Calculations on orthorhombic carbon disulfide in Cmce, No. 64 (under an applied pressure of 6 GPa) with r2SCAN+D3(BJ) yield a lowest optical-branch frequency at the BZ center (negative for an imaginary mode) of 82.98 cm^-1.

With r2SCAN + SOC, we obtain for valence-band holes in monoclinic FeSbS in P2_1/c, No. 14 (remark: The undoped crystal's own electrons and holes change the coefficient by 10 μV/K or more up to 10¹⁸ per cm³ at 600 K and up to 10²⁰ at 900 K, and the second set's often at heavier doping and lower temperature too. Those values, of which some even have their sign reversed, hang on the gap, and on giving electrons and holes the same relaxation time. r2SCAN usually makes a gap too narrow) a S at carrier concentration 1e+18 cm⁻³ and T = 300 K of 696 uV/K, a S at carrier concentration 1e+19 cm⁻³ and T = 300 K of 498 uV/K, a S at carrier concentration 1e+20 cm⁻³ and T = 300 K of 307 uV/K and a S at carrier concentration 1e+21 cm⁻³ and T = 300 K of 147 uV/K.

Calculations on TiNb3Al2C2 in P3m1 with r²SCAN yield a G-modulus of 122 GPa and an E of 297 GPa.

With r²SCAN, we obtain for trigonal SnLi2N2 in P-3m1, No. 164 an in-plane (ab) electron effective mass of 0.26 m_e and a me* along c of 0.32 m_e.

Calculations on orthorhombic SnAu2BaS4 in C222_1, No. 20 with r2SCAN+rVV10 yield an average frequency weighted by the Ba partial VDOS of 73 cm^-1, an average frequency weighted by the Au partial VDOS of 77 cm^-1, an average frequency weighted by the Sn partial VDOS of 141 cm^-1 and an average frequency weighted by the S partial VDOS of 248 cm^-1.

With r2SCAN+rVV10, we obtain for orthorhombic Bi2RuY5 in Pnma, No. 62 a formation energy per atom of -0.74 eV atom⁻¹.

With r²SCAN, we obtain for alpha-NaFeO2-type HfSrN2 in R-3m, No. 166 a 5d-projected electron count per Hf site in the occupied bands of 2.0, a DOS-weighted average of E − E_VBM over occupied Hf 5d states of -2.77 eV, a 2p-projected electron count per N site in the occupied bands of 4.4 and a DOS-weighted average of E − E_VBM over occupied N 2p states of -2.17 eV.

Calculations on electrons in the conduction band of rhombohedral Cd2TeS in R3m, No. 160 with HSE06 + SOC yield a peak τ-scaled power factor σS²/τ at 300 K of 1.4 ×10¹⁰ W/(m K² s), a peak τ-scaled power factor σS²/τ at 600 K of 3.9 ×10¹⁰ W/(m K² s) and a peak τ-scaled power factor σS²/τ at 900 K of 7.2 ×10¹⁰ W/(m K² s).

Calculations on FrBrCl2 in R-3m with r2SCAN+rVV10 yield a formation energy per atom of -1.31 eV atom⁻¹.

With RPA@r2SCAN, we obtain for trigonal GaCsNH in P3m1, No. 156 a formation energy per atom of -0.14 eV atom⁻¹.

With r2SCAN+rVV10, we obtain for tetragonal AlCuGeTe4 in I-4, No. 82 a magnetic moment of 0.00 Bohr magnetons per atom.

With mBEEF, we obtain for a lead substitutional on tin in tetragonal SnNiZr4 in P4/mcc, No. 124 (1 out of 4) a density of states within about 0.4 eV of the Fermi energy of 1.167 states/eV per atom.